DFT results

La4GaSe2S in P2/m / r2SCAN+rVV10 / L* 61 / a* coordinate in CIELAB color space 5 / b* (CIELAB color) 8 / metric chroma C*_ab 10
tetragonal ScCoBN in P4/nmm, No. 129 / r²SCAN / L* 71 / a* coordinate in CIELAB color space 2 / b* (CIELAB color) 0.00 / metric chroma C*_ab 2
tetragonal YTiCo₂ in P4/mmm, No. 123 / r²SCAN / L* 78 / a* coordinate in CIELAB color space 0.00 / b* (CIELAB color) 0.00 / metric chroma C*_ab 0.00
cubic TiMn₂Co in F-43m, No. 216 / r²SCAN / L* 80 / a* coordinate in CIELAB color space 1 / b* (CIELAB color) 3 / metric chroma C*_ab 3